{"compound": "Ni1 O6 Y2 Zn1 (112̄0)", "space_group": "R3̄, rhombohedral", "system": "8.1 Å thick film", "method": "vdW-DF2", "surface ionization energy [eV]": 6.63}
{"compound": "Ca4GaNbO8", "space_group": "P21/c", "system": "(10-1) surface, ending in Ca over O, from the bulk band edges", "method": "r2SCAN meta-GGA", "surface ionization energy [eV]": 5.11}